Simulation summary

formula, symmetry, method, Sommerfeld coefficient [mJ/(mol K²)]
Nb4B2SnSe, "P-6m2, #187", PBEsol+DMFT, 8.488